Computed values

When Ag2HgSiSTe3 (Cm) is calculated with SevenNet-0 (machine-learned potential), the shear modulus (Hill average) is 5.21 GPa, the Young's modulus (Hill average) is 14.39 GPa, the Poisson's ratio (Hill average) is 0.380, the longitudinal speed of sound in a polycrystal is 2.141 km/s, the transverse speed of sound in a polycrystal is 0.941 km/s and the elastic Debye temperature is 101.4 K. When RbCdYBr₆ (P312) is calculated with PET-OMAD-S (machine-learned potential), the shear modulus (Hill average) is 4.02 GPa, the Young's modulus (Hill average) is 10.74 GPa, the elastic constant C11 is 25.24 GPa, the elastic constant C12 is 12.79 GPa, the elastic constant C13 is 9.90 GPa and the elastic constant C33 is 8.38 GPa.